{"formula": "Pr2MgNiO6", "sg": "P21/c", "xc": "DFT (r2SCAN)", "cell volume (Z = 2) [Å³]": 225.2}
{"formula": "AgF₆Te", "sg": "#225", "xc": "DFT (r2SCAN)", "cell volume (Z = 4) [Å³]": 636.8}